Calculated properties

Q: What does PBE give for Ca₂Cr₆P₅ in I4/mmm?
A: The volume of the unit cell (26 atoms) is 401.7 Å³.

Task: estimate the PBE result for FeZnSSe in Cm.
Answer: volume of the unit cell 168.1 Å³, number of atoms in the cell 8 and volume per atom 21.02 Å³

Task: estimate the r²SCAN result for CoSbP in P2₁/c.
Answer: volume of the unit cell 195.2 Å³ and number of formula units Z 4

Q: What does r2SCAN+rVV10 give for Co₂MnO₅(OH) in Cm?
A: The volume of the unit cell is 164.8 Å³, the number of formula units Z is 2 and the volume per atom is 8.240 Å³.

Task: estimate the PET-OMat-S (machine-learned potential) result for ReMnAl₂Pb₂ in P4̄m2.
Answer: volume of the unit cell 119.3 Å³ and number of atoms in the cell 6

Task: estimate the MS0 result for NbMoMgC in P3̄m1.
Answer: volume of the unit cell 120.9 Å³ and number of formula units Z 2

Q: What does OFR2 give for CrMn₂Ni in Fm3̄m (remark: doubtful)?
A: The volume of the unit cell (16 atoms) is 188.8 Å³.

Q: What does PBEsol give for TaMo2WN2 in P4mm?
A: The volume of the unit cell (Z = 1) is 71.63 Å³.

Q: What does PET-OMat-S (machine-learned potential) give for Pt7Ag in Fm-3m?
A: The volume of the unit cell is 503.7 Å³ and the number of atoms in the cell is 32.

Q: What does revPBE give for In in R3̄m?
A: The volume of the unit cell (hexagonal axes) is 86.17 Å³ and the number of atoms in the cell is 3.

Q: What does r2SCAN+U+rVV10 give for CrSb₂F₁₂ in P1̄?
A: The volume of the unit cell is 197.1 Å³ and the number of atoms in the cell is 15.

Q: What does r2SCAN+rVV10 give for RbCo₂Sb₂ in I4/mmm?
A: The volume of the unit cell is 249.4 Å³ and the number of atoms in the cell is 10.

Task: estimate the PBE result for MnPdNi₂ in P4mm.
Answer: volume of the unit cell 103.0 Å³, number of formula units Z 2 and volume per atom 12.87 Å³

Q: What does EAM (force field) give for Pd₄Pt₄Ag in I4/mmm?
A: The volume of the unit cell (Z = 2) is 267.9 Å³.

Q: What does PBEsol give for BaAgNiF₆ in C2?
A: The volume of the unit cell is 291.4 Å³ and the number of formula units Z is 2.

Q: What does optB88-vdW give for Sn₄GeSi₃ in R3m?
A: The volume of the unit cell (hexagonal axes, 24 atoms) is 684.1 Å³ and the volume per atom is 28.50 Å³.

Task: estimate the PET-OMAD-S (machine-learned potential) result for In₅Te₂SeS₂ in R3̄m.
Answer: volume of the unit cell (hexagonal axes, 30 atoms) 755.9 Å³ and volume per atom 25.20 Å³

Q: What does PBEsol give for SrCaPd₈Sn₄ in I422?
A: The volume of the unit cell is 546.3 Å³, the number of atoms in the cell is 28 and the volume per atom is 19.51 Å³.

Q: What does r²SCAN give for ZrTiPd in I4mm?
A: The volume of the unit cell (Z = 2) is 108.0 Å³.

Q: What does r²SCAN give for YNiAu₄ in F4̄3m?
A: The volume of the unit cell (24 atoms) is 451.6 Å³.

Task: estimate the r²SCAN result for MoPt2-type VPt₂ in Immm.
Answer: volume of the unit cell 86.41 Å³ and number of atoms in the cell 6

Q: What does rev-vdW-DF2 give for P in Pa3̄?
A: The volume of the unit cell is 261.1 Å³ and the number of atoms in the cell is 8.

Q: What does WC give for B20 NiSi in P213?
A: The volume of the unit cell (8 atoms) is 89.92 Å³ and the volume per atom is 11.24 Å³.

Task: estimate the HSE06 result for BaMgN₂H₂ in I4/mcm.
Answer: volume of the unit cell (Z = 4) 285.6 Å³ and volume per atom 11.90 Å³

Task: estimate the r2SCANh result for Al31Ge16SbS16 in P2.
Answer: volume of the unit cell (Z = 1) 1407 Å³

Q: What does HSE06 give for Li4TaNb3O12 in R3?
A: The volume of the unit cell (hexagonal axes) is 631.2 Å³, the number of atoms in the cell is 60 and the volume per atom is 10.52 Å³.

Task: estimate the r2SCAN+rVV10 result for Cs₈CrO₅(N₃)₃F in P1.
Answer: volume of the unit cell 564.0 Å³, number of formula units Z 1 and volume per atom 23.50 Å³

Task: estimate the r²SCAN result for ferberite (FeWO₄).
Answer: volume of the unit cell (Z = 2) 132.2 Å³

Q: What does HSE06 give for WPt₄ in I4/m?
A: The volume of the unit cell (Z = 2) is 150.6 Å³.

Q: What does r2SCAN+rVV10 give for C₂₀H₁₂Cl₂N₂Pd in P1̄?
A: The volume of the unit cell is 843.6 Å³ and the number of atoms in the cell is 74.

Q: What does r2SCAN+rVV10 give for BaSn₃ in P6₃/mmc?
A: The volume of the unit cell (8 atoms) is 252.2 Å³.

Task: estimate the PBE result for alpha-Ga₄GeO₈.
Answer: volume of the unit cell (Z = 2) 295.3 Å³